Calculated properties

According to HSE06 with spin-orbit coupling where it matters, at 300 K, Ca3Al2P4 [C2/c] has a m*_DOS,h (HSE06) of 0.49 mₑ.
At the HSE06 with spin-orbit coupling where it matters, at 300 K level, Al27BiP26 [F-43m] (carriers: holes) shows a m*_DOS,h (HSE06) of 1.05 mₑ.